First-principles data

We ran r2SCAN on the beryllium telluride (001)–copper interface and found that its interfacial energy per unit area (γ_int) is 1.20 J/m^2.